compound, symmetry, theory, unit cell volume [Å³], number of formula units Z
Tl2Hf7N6, P-3m1, r²SCAN, 211.8, 1